{"formula": "RuAgCu₂", "sg": "No. 156", "case": "(112̄0) surface plane, 5.3 Å film", "xc": "BEEF-vdW", "near-Fermi-level density of states (DOS, window half-width ≈ 0.2 eV) [states/eV per atom]": 0.774, "max. atomic spin moment ms [μ_B]": 0.000}
{"formula": "3C-silicon carbide", "case": "B_Si-C_Si pair", "xc": "HSE", "total magnetization for charge state q = +1 [μ_B]": 0, "total magnetization for charge state q = 0 [μ_B]": 1, "total magnetization for charge state q = -1 [μ_B]": 0}
{"formula": "non-crystalline O₆₀Sr₂₀Ti₂₀", "case": "point defect Cl_O, mean over sites", "xc": "HSE", "remark": "this method failed its lab check; a learned potential made the glass; the carrier often lies away from the defect", "acceptor ionization energy (-1/0) [eV]": 4.07, "(-1/0) defect level below the bottom of the conduction band [eV]": 0.73, "(-1/+1) defect level above the top of the valence band [eV]": 3.98, "(-1/+1) defect level below the bottom of the conduction band [eV]": 0.83}
{"formula": "copper chromium disulfide", "sg": "No. 11", "case": "double counting: following, bands: r2scan, kelvin: 600, wavelength: 633", "xc": "r²SCAN+DMFT at 600 K with no U on the anions, paramagnetic, at long wavelengths", "DMFT refractive index n in the long-wavelength limit": 3.71}